[DFT-r2SCAN] Ca2Pd3Bi2 (space group C2/m): modulus of elasticity in shear = 18.1 GPa, elastic modulus = 49.9 GPa, Poisson's ratio σ = 0.38, calculated density = 8.41 g cm⁻³, inverse volume compressibility = 68.4 GPa, universal anisotropy factor AU = 1.3
[PET-OMat-S (machine-learned potential)] Ca8Pd (space group Fm-3m): Voigt–Reuss–Hill shear modulus = 8.72 GPa, Young's modulus E in the Hill approximation = 22.64 GPa, C11 = 27.01 GPa, C12 = 14.47 GPa, C44 = 10.89 GPa, Poisson's ratio (Hill) = 0.298
[r2SCAN+rVV10] C9H12ClN3O4 (space group P-1): electron eff. mass (26° off the (100) normal) = 2.8 m_0, conduction-band effective mass at 10° from [1−10] = 7.3 m_0
[DFT-r2SCAN] Ruddlesden-Popper Sr2ZrO4 (space group I4/mmm), (101) surface: surface energy γ = 1.00 J/m²